Computed values

- As3 Be2 Ge2 P1 [C2, monoclinic]: r2SCAN ε_inf 10.7, ε0 − ε∞ 1.10, refraction index 3.28, optical anisotropy Δn 0.062, R (below Eg) 0.284, electronic polarisability 28.0 Å³ per formula unit
- Ga1 Mg1 O4 Sc1 [Imma, orthorhombic]: r2SCAN ε_inf 3.72, ε0 − ε∞ 7.92, refraction index 1.93, optical anisotropy Δn 0.031, R (below Eg) 0.101, electronic polarisability 8.66 Å³ per formula unit
- Ca1 Cd2 Sb2 [P-3m1, trigonal]: r²SCAN and r²SCAN+rVV10 ε_inf 13.4, ε0 − ε∞ 8.55, refraction index 3.66, optical anisotropy Δn 0.160, R (below Eg) 0.326, electronic polarisability 27.3 Å³ per formula unit
- Ca3GeS4 [Pmm2]: r2SCAN ε_inf 6.75, ε0 − ε∞ 44.6, refraction index 2.60, optical anisotropy Δn 0.353, R (below Eg) 0.197, electronic polarisability 28.4 Å³ per formula unit
- Ag1 Ir1 O6 Te1 [P-31c, trigonal]: HSE06 ε_inf 8.57, refraction index 2.93, optical anisotropy Δn 0.430, R (below Eg) 0.241, electronic polarisability 19.8 Å³ per formula unit
- Ba1 Ga1 Nd1 O7 Zn3 [P6₃mc, hexagonal]: HSE06 ε_inf 3.55, refraction index 1.88, optical anisotropy Δn 0.008, R (below Eg) 0.094, electronic polarisability 20.6 Å³ per formula unit
- zircon-type ScAsO4 [I41/amd]: r2SCAN ε_inf 3.84, ε0 − ε∞ 8.86, refraction index 1.96, optical anisotropy Δn 0.145, R (below Eg) 0.105, electronic polarisability 8.03 Å³ per formula unit
- changchengite (BiIrS): HSE06 ε_inf 17.0, refraction index 4.13, optical anisotropy Δn 0.000, R (below Eg) 0.372, electronic polarisability 11.9 Å³ per formula unit
- Ca2 O9 V2 [C2/c, monoclinic]: r²SCAN and HSE06 ε_inf 2.95, ε0 − ε∞ 4.39, refraction index 1.72, optical anisotropy Δn 0.132, R (below Eg) 0.070, electronic polarisability 18.4 Å³ per formula unit
- N3 Sc1 Y2 [Immm, orthorhombic]: HSE06 ε_inf 8.19, refraction index 2.86, optical anisotropy Δn 0.026, R (below Eg) 0.233, electronic polarisability 13.7 Å³ per formula unit
- Al4 Mg1 O7 [C2/c, monoclinic]: HSE06 ε_inf 2.63, refraction index 1.62, optical anisotropy Δn 0.027, R (below Eg) 0.056, electronic polarisability 11.4 Å³ per formula unit [experiment: Al4 Mg1 O7 (spinel, Fd-3m): refractive index = 1.724 (at 589 nm, synthetic, alumina-rich)]
- RbMnF₄·H₂O [C2/c, monoclinic]: r²SCAN+U and HSE06 ε_inf 2.20, ε0 − ε∞ 3.75, refraction index 1.48, optical anisotropy Δn 0.045, R (below Eg) 0.038, electronic polarisability 7.79 Å³ per formula unit
- Ba3 F2 O5 Sc2 [I4/mmm, tetragonal]: HSE06 ε_inf 3.43, refraction index 1.85, optical anisotropy Δn 0.076, R (below Eg) 0.089, electronic polarisability 20.4 Å³ per formula unit
- Ca2 Hf1 O4 [Pbca, orthorhombic]: r2SCAN ε_inf 3.72, ε0 − ε∞ 14.2, refraction index 1.93, optical anisotropy Δn 0.016, R (below Eg) 0.101, electronic polarisability 10.9 Å³ per formula unit
- Be1 Mg1 Te2 [P-4m2, tetragonal]: r²SCAN and r²SCAN+rVV10 ε_inf 5.93, ε0 − ε∞ 2.26, refraction index 2.44, optical anisotropy Δn 0.006, R (below Eg) 0.175, electronic polarisability 16.4 Å³ per formula unit
- Ba1 Hf1 O8 V2 [P-3m1, trigonal]: r2SCAN ε_inf 3.62, ε0 − ε∞ 14.1, refraction index 1.90, optical anisotropy Δn 0.073, R (below Eg) 0.097, electronic polarisability 22.1 Å³ per formula unit
- stannite Cu₂BeSnS₄: HSE06 ε_inf 6.82, refraction index 2.61, optical anisotropy Δn 0.027, R (below Eg) 0.199, electronic polarisability 23.1 Å³ per formula unit
- HfZr2Ni4Bi4 [I-42m]: r2SCAN ε_inf 20.4, ε0 − ε∞ 4.08, refraction index 4.52, optical anisotropy Δn 0.054, R (below Eg) 0.407, electronic polarisability 48.5 Å³ per formula unit
- pyrite-type PtP₂ [Pa-3, cubic]: r2SCAN ε_inf 17.2, ε0 − ε∞ 2.73, refraction index 4.15, optical anisotropy Δn 0.000, R (below Eg) 0.374, electronic polarisability 9.46 Å³ per formula unit
- O3 Ra1 Zr1 [Pm-3m, cubic]: r2SCAN ε_inf 4.56, minimum optical phonon frequency at q = 0 120 1/cm, maximum zone-center phonon frequency with LO-TO splitting 648 1/cm, average frequency ω_avg of the polar lattice vibrations 159 1/cm
- BaMg2Ga2N4 [Cm]: r2SCAN ε_inf 5.79, ε0 − ε∞ 10.4, refraction index 2.41, optical anisotropy Δn 0.049, R (below Eg) 0.170, electronic polarisability 17.7 Å³ per formula unit
- CaCu3Pt4O12 [Im-3]: r²SCAN and PBEsol+U (remark: has imaginary modes) ε_inf 12.8, refraction index 3.58, optical anisotropy Δn 0.000, R (below Eg) 0.318, electronic polarisability 40.2 Å³ per formula unit, wavenumber of the highest-lying longitudinal polar phonon 670 1/cm